{"compound": "FeCoAl2", "space_group": "P4/mmm", "method": "r²SCAN+SOC", "magnetic anisotropy field [T]": 7.9, "magnetic hardness parameter": 4.39, "bound on the energy product [kJ/m³]": 8, "spin magnetisation [T]": 0.21}
{"compound": "amorphous hafnium aluminum oxynitride (Hf0.71Al0.29O1.59N0.177)", "method": "r²SCAN+rVV10", "remark": "a learned potential made the glass", "Cahill-Pohl minimum thermal conductivity at 300 K [W/(m K)]": 1.0, "Cahill-Pohl minimum thermal conductivity at high temperature [W/(m K)]": 1.2, "longitudinal speed of sound [km/s]": 5.34, "transverse speed of sound [km/s]": 2.78}
{"compound": "Ba5Zn4Ga", "space_group": "P4/mmm", "method": "r2SCAN", "mean Bader basin volume (Ba) [Å³]": 31.0, "mean Bader basin volume (Zn) [Å³]": 36.3, "mean Bader basin volume (Ga) [Å³]": 38.2}
{"compound": "LaRu2GeP", "space_group": "I4mm", "system": "(103) surface, ending in Ru over P and, on the other side, ending in Ru over Ge", "method": "r2SCAN", "mean surface energy [J/m²]": 1.44, "mean tensile surface stress averaged over directions [N/m]": 0.9}
{"compound": "Pt2NiGa", "space_group": "I4/mmm", "method": "r2SCAN", "states at Fermi level with spin-orbit coupling [per eV per atom]": 0.55}
{"compound": "CuMg2InS4", "space_group": "I-42m", "system": "Mg vacancy, in the growth that favours it most", "method": "r²SCAN with HSE06 band edges", "remark": "further charges may be stable", "formation energy with Fermi level at valence band top (charge +2) [eV]": 2.44, "formation energy with Fermi level at valence band top (charge 0) [eV]": 2.32, "formation energy with Fermi level at valence band top (charge -1) [eV]": 2.52, "formation energy with Fermi level at valence band top (charge -2) [eV]": 4.04}
{"compound": "Mg2Ge3O8", "space_group": "C2/m", "system": "(110) surface, ending in O over O and Mg", "method": "r2SCAN", "filled surface states above valence top [eV]": 0.76, "empty surface states below conduction bottom [eV]": 0.15, "tensile surface stress averaged over directions [N/m]": 1.4}
{"compound": "Zn3V2O8 (zinc orthovanadate)", "space_group": "Cmce", "system": "evaluated at temperature T = 300 K", "method": "r2SCAN", "lattice thermal conductivity [W/(m K)]": 3.3, "isotopically pure lattice thermal conductivity [W/(m K)]": 3.3, "lattice thermal conductivity in 100 nm grains [W/(m K)]": 2.4, "lattice thermal diffusivity [mm²/s]": 1.2, "isochoric heat capacity [MJ/(m³ K)]": 2.83, "heat capacity weighted anharmonic linewidth percent of frequency": 3.9}
{"compound": "Bi3SbO7", "space_group": "C2221", "method": "r²SCAN shifted to the HSE06 gap+SOC", "refractive index at 589 nm (along a)": 2.52, "refractive index at 589 nm (along b)": 2.56, "refractive index at 589 nm (along c)": 2.54}
{"compound": "HfZrW2Si2", "space_group": "Amm2", "method": "HSE06", "calculated band gap [eV]": 0.00}
{"compound": "TaTiSi2", "space_group": "P2_1/m", "system": "4/4 superlattice", "method": "MACE-MPA-0 (machine-learned potential)", "bulk modulus [GPa]": 170}
{"compound": "Co7O2(AsO6)(AsO4)", "space_group": "Imma", "method": "r²SCAN+U", "electrons per atom (filled shells, O 2p)": 5.1, "band centre from the valence band top (filled shells, O 2p) [eV]": -4.06}
{"compound": "LuSAt", "space_group": "Pmmn", "method": "r²SCAN+rVV10", "electron mass (along a) [m_e]": 0.58, "electron mass (along b) [m_e]": 1.0, "electron mass (along c) [m_e]": 3.2}
{"compound": "U3Cu4Ge4", "space_group": "Immm", "method": "r2SCAN", "largest spin moment within a sphere [μB]": 2.44}
{"compound": "Cs2NaCo(CN)6 (cesium sodium hexacyanocobaltate(III))", "space_group": "P2_1/c", "method": "r2SCAN", "bulk over shear modulus": 2.74, "longitudinal sound speed [km/s]": 3.46, "transverse sound speed [km/s]": 1.71, "mean sound speed [km/s]": 1.92, "Debye temperature [K]": 213, "minimum lattice thermal conductivity [W/(m K)]": 0.53}
{"compound": "Au(001)/Zr-terminated CaZrO3(010) interface", "method": "r²SCAN+rVV10 with HSE06 band edges", "electron barrier [eV]": 2.85}